DFT results

- SrZr4(AsO4)6 in R-3, rhombohedral: DFT-r2SCAN Debye velocity vD 3.37 km s⁻¹, longitudinal sound velocity along the fastest direction 5.89 km s⁻¹, slowest speed of sound in any crystal direction 2.59 km s⁻¹, longitudinal acoustic impedance of the polycrystalline aggregate 19.2 MRayl, Cahill's glass limit of the phonon thermal conductivity at 300 K 0.89 W/(m K)